DFT results

| Crystal | Space group | Method | Result |
|---|---|---|---|
| cubic PdGeTe | #216 | r²SCAN-L | unit cell volume (12 atoms) 269.9 Å³ |
| rhombohedral NaCd4Sb3 | #166 | r2SCAN | unit-cell volume (hexagonal axes) 698.6 Å³; number of formula units Z 3 |
| Y4AuAl3 | P4/mmm | r2SCAN | volume of the conventional unit cell 187.5 Å³; number of formula units Z 1 |
| orthorhombic Mg3P2O8 | #64 | PET-OMat-S (machine-learned potential) | volume of the unit cell (Z = 4) 530.2 Å³; volume per atom 10.20 Å³ |